r²SCAN run on Ga2BP3 in #36, ε_[010] = +1.5%, uniaxial finished: strain-induced change in total energy = 2.465 meV per atom, longitudinal stress in uniaxial tension (+) or compression (−) = 3.084 GPa
r²SCAN run on In2GaSn3 in #65 finished: calculated electronic band gap = 0.00 eV
r²SCAN run on InTaS2 in #187 finished: DOS(EF) (with SOC) = 0.33 per eV per atom
r²SCAN+rVV10 with HSE06 band edges run on Pbcn W2C(010) on R-3m KLuS2(10-14) (remark: this method failed a lab check: a barrier's change between two metals on one substrate) finished: n-type Schottky barrier = 0.97 eV, p-type Schottky barrier = 2.31 eV
r²SCAN+rVV10 shifted to the HSE06 gap run on C42H30N2O2 in P-1 finished: refractive index at 38° from [001] at a wavelength of 589 nm = 1.72, 589 nm refractive index along an indicatrix axis inclined at 58° to b = 2.14, 589 nm refractive index along an indicatrix axis inclined at 38° to b = 2.23
N12 run on AgCd2AlSe4 in I-42m finished: lowest zone-center optical phonon frequency (negative if imaginary) = 36.64 cm⁻¹
MACE-MPA-0+D3(BJ) (machine-learned potential) run on As4O7 in #2 finished: formation energy = -1.28 eV per atom
r²SCAN run on YMnGe in #62 finished: mean force-constant self-term for Y = 113 N/m, mean force-constant self-term for Mn = 90 N/m, mean force-constant self-term for Ge = 117 N/m
r²SCAN run on YbAgSi in #189 finished: DOS(EF) (with SOC) = 2.17 per eV per atom
r²SCAN run on RhSn2/BAs(110) metal-semiconductor junction finished: interfacial energy γ = 1.27 J m⁻²
HSE06 run on Li7Mg5Ni4Ag2 in #8, (001) biaxial strain, ε = -0.5% finished: calculated electronic band gap = 0.00 eV
r²SCAN+U shifted to the HSE06 gap run on RbU(PO4)2 in P-3m1 finished: direct optical absorption onset E_onset at 1 μm⁻¹ = 4.18 eV, calculated offset of the absorption onset above the band gap = 0.24 eV, direct optical absorption onset E_onset at 10 μm⁻¹ = 4.37 eV, coefficient of direct absorption for 589 nm light = 0.00 per μm, ideal solar cell efficiency for a 0.5 μm thick absorber with direct absorption only = 0.0 %